First-principles data

Formula & Symmetry & Method & Remark & Result \\
\hline
AgBi2Se3Cl & P21/m & r2SCAN+rVV10 & - & Pugh ratio (K/G) 2.70; P-wave velocity V$_{P}$ 3.17 km/s; speed of sound (transverse waves) 1.58 km/s; v$_{m}$ 1.77 km/s; T$_{Debye}$ 179 K; theoretical minimum κ$_{L}$ 0.41 W/(m·K) \\
monoclinic Ta$_{8}$Nb$_{3}$ & C2/m, No. 12 & DFT-r2SCAN & metallic, and in good metals electrons carry most of the heat & Pugh ratio (K/G) 3.39; P-wave velocity V$_{P}$ 4.34 km/s; speed of sound (transverse waves) 2.00 km/s; v$_{m}$ 2.25 km/s; T$_{Debye}$ 255 K; theoretical minimum κ$_{L}$ 0.67 W/(m·K) \\
monoclinic K$_{3}$AlO$_{3}$ & C2/m, No. 12 & DFT-r2SCAN & - & Pugh ratio (K/G) 2.64; P-wave velocity V$_{P}$ 5.10 km/s; speed of sound (transverse waves) 2.56 km/s; v$_{m}$ 2.87 km/s; T$_{Debye}$ 331 K; theoretical minimum κ$_{L}$ 0.85 W/(m·K) \\
MnPd6Cu2 & C2/m & DFT-r2SCAN & metallic, and in good metals electrons carry most of the heat & Pugh ratio (K/G) 3.05; P-wave velocity V$_{P}$ 4.77 km/s; speed of sound (transverse waves) 2.27 km/s; v$_{m}$ 2.56 km/s; T$_{Debye}$ 315 K; theoretical minimum κ$_{L}$ 0.88 W/(m·K) \\
tetragonal V$_{3}$O$_{6}$(AsO$_{4}$) & P$\bar{4}$m2, No. 115 & r2SCAN+rVV10 & - & Pugh ratio (K/G) 1.69; P-wave velocity V$_{P}$ 5.71 km/s; speed of sound (transverse waves) 3.29 km/s; v$_{m}$ 3.65 km/s; T$_{Debye}$ 471 K; theoretical minimum κ$_{L}$ 1.3 W/(m·K) \\
CuAu2Zn & P4/mmm & DFT-r2SCAN & metallic, and in good metals electrons carry most of the heat & Pugh ratio (K/G) 5.41; P-wave velocity V$_{P}$ 3.56 km/s; speed of sound (transverse waves) 1.37 km/s; v$_{m}$ 1.56 km/s; T$_{Debye}$ 188 K; theoretical minimum κ$_{L}$ 0.58 W/(m·K) \\
monoclinic BaN & C2/m, No. 12 & r2SCAN+rVV10 & - & Pugh ratio (K/G) 1.60; P-wave velocity V$_{P}$ 3.28 km/s; speed of sound (transverse waves) 1.92 km/s; v$_{m}$ 2.13 km/s; T$_{Debye}$ 219 K; theoretical minimum κ$_{L}$ 0.48 W/(m·K) \\
tetragonal La$_{4}$Cu$_{4}$O$_{4}$Se$_{3}$S & P4mm, No. 99 & DFT-r2SCAN & - & Pugh ratio (K/G) 2.08; P-wave velocity V$_{P}$ 4.55 km/s; speed of sound (transverse waves) 2.46 km/s; v$_{m}$ 2.75 km/s; T$_{Debye}$ 313 K; theoretical minimum κ$_{L}$ 0.77 W/(m·K) \\
tetragonal ZrCu$_{6}$Si$_{2}$ & P4/mmm, No. 123 & DFT-r2SCAN & metallic, and in good metals electrons carry most of the heat & Pugh ratio (K/G) 2.81; P-wave velocity V$_{P}$ 5.56 km/s; speed of sound (transverse waves) 2.73 km/s; v$_{m}$ 3.06 km/s; T$_{Debye}$ 388 K; theoretical minimum κ$_{L}$ 1.1 W/(m·K) \\
WMoSe4 & P-3m1 & r2SCAN+rVV10 & - & Pugh ratio (K/G) 1.40; P-wave velocity V$_{P}$ 3.54 km/s; speed of sound (transverse waves) 2.14 km/s; v$_{m}$ 2.36 km/s; T$_{Debye}$ 257 K; theoretical minimum κ$_{L}$ 0.58 W/(m·K) \\
double perovskite LiSm$_{2}$IrO$_{6}$ & - & DFT-r2SCAN & - & Pugh ratio (K/G) 2.18; P-wave velocity V$_{P}$ 5.02 km/s; speed of sound (transverse waves) 2.68 km/s; v$_{m}$ 2.99 km/s; T$_{Debye}$ 392 K; theoretical minimum κ$_{L}$ 1.1 W/(m·K) \\
tetragonal CsMnBi & P4/nmm, No. 129 & r2SCAN+rVV10 & - & Pugh ratio (K/G) 1.76; P-wave velocity V$_{P}$ 2.39 km/s; speed of sound (transverse waves) 1.36 km/s; v$_{m}$ 1.51 km/s; T$_{Debye}$ 137 K; theoretical minimum κ$_{L}$ 0.26 W/(m·K) \\
monoclinic Sr$_{2}$Mg$_{3}$Ir$_{2}$ & C2/m, No. 12 & DFT-r2SCAN & metallic, and in good metals electrons carry most of the heat & Pugh ratio (K/G) 2.05; P-wave velocity V$_{P}$ 3.78 km/s; speed of sound (transverse waves) 2.06 km/s; v$_{m}$ 2.30 km/s; T$_{Debye}$ 238 K; theoretical minimum κ$_{L}$ 0.53 W/(m·K) \\
monoclinic CsCrCl$_{3}$ & C2/c, No. 15 & r2SCAN+U+rVV10 & - & Pugh ratio (K/G) 2.07; P-wave velocity V$_{P}$ 3.00 km/s; speed of sound (transverse waves) 1.63 km/s; v$_{m}$ 1.81 km/s; T$_{Debye}$ 179 K; theoretical minimum κ$_{L}$ 0.38 W/(m·K) \\
YHfNi2As2 & P63/mmc & DFT-r2SCAN & metallic, and in good metals electrons carry most of the heat & Pugh ratio (K/G) 1.84; P-wave velocity V$_{P}$ 5.20 km/s; speed of sound (transverse waves) 2.92 km/s; v$_{m}$ 3.25 km/s; T$_{Debye}$ 377 K; theoretical minimum κ$_{L}$ 0.93 W/(m·K) \\
orthorhombic Ba$_{3}$NbAs$_{3}$O & Pnma, No. 62 & r2SCAN+rVV10 & - & Pugh ratio (K/G) 2.49; P-wave velocity V$_{P}$ 3.62 km/s; speed of sound (transverse waves) 1.85 km/s; v$_{m}$ 2.08 km/s; T$_{Debye}$ 196 K; theoretical minimum κ$_{L}$ 0.41 W/(m·K) \\
hexagonal Y$_{3}$Mg$_{3}$CuAgAu & P$\bar{6}$, No. 174 & DFT-r2SCAN & metallic, and in good metals electrons carry most of the heat & Pugh ratio (K/G) 2.68; P-wave velocity V$_{P}$ 4.15 km/s; speed of sound (transverse waves) 2.07 km/s; v$_{m}$ 2.32 km/s; T$_{Debye}$ 245 K; theoretical minimum κ$_{L}$ 0.58 W/(m·K) \\
monoclinic PdSiS$_{3}$ & C2/m, No. 12 & r2SCAN+rVV10 & - & Pugh ratio (K/G) 2.12; P-wave velocity V$_{P}$ 3.52 km/s; speed of sound (transverse waves) 1.90 km/s; v$_{m}$ 2.12 km/s; T$_{Debye}$ 230 K; theoretical minimum κ$_{L}$ 0.54 W/(m·K) \\
tetragonal Ta$_{3}$W$_{2}$Pd & P4/mmm, No. 123 & DFT-r2SCAN & metallic, and in good metals electrons carry most of the heat & Pugh ratio (K/G) 3.78; P-wave velocity V$_{P}$ 4.38 km/s; speed of sound (transverse waves) 1.94 km/s; v$_{m}$ 2.19 km/s; T$_{Debye}$ 254 K; theoretical minimum κ$_{L}$ 0.70 W/(m·K) \\
monoclinic TiW & P2$_{1}$/m, No. 11 & DFT-r2SCAN & - & Pugh ratio (K/G) 3.58; T$_{Debye}$ 280 K; theoretical minimum κ$_{L}$ 0.78 W/(m·K) \\
C4H4AgN3O2 & Pca21, #29 & r2SCAN+rVV10 & - & Pugh ratio (K/G) 3.12; P-wave velocity V$_{P}$ 3.72 km/s; speed of sound (transverse waves) 1.76 km/s; v$_{m}$ 1.98 km/s; T$_{Debye}$ 273 K; theoretical minimum κ$_{L}$ 0.86 W/(m·K) \\
ErPdGa2 & Cmcm & DFT-r2SCAN & metallic, and in good metals electrons carry most of the heat & Pugh ratio (K/G) 1.97; P-wave velocity V$_{P}$ 4.42 km/s; speed of sound (transverse waves) 2.43 km/s; v$_{m}$ 2.71 km/s; T$_{Debye}$ 308 K; theoretical minimum κ$_{L}$ 0.75 W/(m·K) \\
Fe5CuAl6 & Cmmm & DFT-r2SCAN & metallic, and in good metals electrons carry most of the heat & Pugh ratio (K/G) 1.72; P-wave velocity V$_{P}$ 6.65 km/s; speed of sound (transverse waves) 3.81 km/s; v$_{m}$ 4.23 km/s; T$_{Debye}$ 539 K; theoretical minimum κ$_{L}$ 1.5 W/(m·K) \\
Y2Pt6P & R-3m & DFT-r2SCAN & metallic, and in good metals electrons carry most of the heat & Pugh ratio (K/G) 2.85; P-wave velocity V$_{P}$ 4.33 km/s; speed of sound (transverse waves) 2.12 km/s; v$_{m}$ 2.38 km/s; T$_{Debye}$ 273 K; theoretical minimum κ$_{L}$ 0.71 W/(m·K) \\